With r2SCAN with HSE06 band edges, we obtain for interstitial Sr in tetragonal SrTiO3 (space group I4/mcm) (remark: By its imaginary polar vibration the perfect crystal would distort at 0 K, and these numbers are for the undistorted form) a transition level ε(+/2+) measured from the VBM of 3.38 eV, a transition level ε(+/2+) measured down from the CBM of 0.00 eV, a transition level ε(0/+) measured from the VBM of 3.38 eV and a transition level ε(0/+) measured down from the CBM of 0.00 eV.
With r²SCAN, we obtain for stannite-type CZGS a shortest Ge–S bond length of 2.26 angstrom, a shortest Cu–S bond length of 2.28 angstrom and a shortest Zn–S bond length of 2.35 angstrom.
Calculations on the Ni-Ti-In compound Ni2TiIn (space group P4/mmm) with r²SCAN yield an intensity reflection coefficient at 450 nm of 51 %, an intensity reflection coefficient at 550 nm of 47 %, an intensity reflection coefficient at 633 nm of 49 % and an intensity reflection coefficient at 650 nm of 48 %.
Calculations on Ni5Ge2 (space group Cccm) with r²SCAN yield an average QTAIM charge of Ni of -0.06 e and an average QTAIM charge of Ge of 0.14 e.
With r²SCAN, we obtain for TiFeSb (space group F-43m) a cell volume per atom of 18.0 A^3/atom.
With r²SCAN, we obtain for the 119Sn Mössbauer spectrum of Ho-Au-Sn compound Ho2Au2Sn (space group P42/mnm) a Sn isomer shift relative to CaSnO3 or SnO2 of 1.95 mm/s, a quadrupole splitting (QS) at the Sn site of -0.30 mm/s, a zz component of the Sn electric-field-gradient tensor in its principal axis system of 3.67 ×10²¹ V/m² and a ηQ(Sn) of 0.00.
With r2SCAN on a learned potential's paths, we obtain for Ca migration by the vacancy mechanism in Ca2Pt2Al (space group C2/c) (path: the easiest) an activation barrier for hopping of 0.84 eV.
Calculations on Y3Ta on amorphous ZrO2 with r2SCAN with HSE06 band edges (remark: a learned potential made the glass; doubtful) yield a Schottky barrier height for holes of 4.359 eV.
With r2SCAN+rVV10, we obtain for the thallium actinium selenide TlAcSe2 (space group R-3m) an E_above_hull of 30 meV/atom, an E_coh of 4.54 eV per atom, a ρ of 7.24 g/cc and a formation enthalpy with spin-orbit coupling of -1.600 eV per atom.
Calculations on MgHgSeS (space group R3m) with r2SCAN+rVV10 and r2SCAN yield a maximum thickness-shear electromechanical coupling coefficient k² of 5.9 %, a maximum e31,f of 0.53 C/m² and a maximum thin-film energy harvesting figure of merit of 2.4 GPa.
With r²SCAN, we obtain for ZnPtTeO6 (space group P42nm) a max. phonon frequency of 788 cm⁻¹, a highest zone-centre LO frequency of 774 cm⁻¹, an average phonon frequency of 390 cm⁻¹, a Debye temperature ΘD based on the mean phonon frequency ⟨ω⟩ of 747 K, a largest gap in the phonon spectrum of 111 cm⁻¹ and a zero-point energy of 72.5 meV/atom.
Calculations on a cubic SrSe (100)/tetragonal LaOF (001) junction with r2SCAN+rVV10 yield an ideal work of separation of 0.854 J m⁻², a shortest interatomic distance across the interface of 2.35 angstrom and an interfacial dipole of -0.636 eV.